We ran r²SCAN on SnNb2O6 in R3m and found that its m_h (∥ ab) is 27 m0 and its hole effective mass along the c axis is 1.2 m0.

We ran r²SCAN on orthorhombic CaAl2Si2O7(OH)2·H2O in Pna21 and found that its hole effective mass along the c axis is 1.7 m0 and its hole mass along the b-axis is 3.1 m0.

When tetragonal RaAg2GeS4 in I-42m is calculated with r²SCAN, the m_h (∥ ab) is 0.58 m0 and the hole effective mass along the c axis is 0.87 m0.

We ran r²SCAN on SrNF in C2/m and found that its hole mass along the b-axis is 0.83 m0 and its hole effective mass along a is 2.2 m0.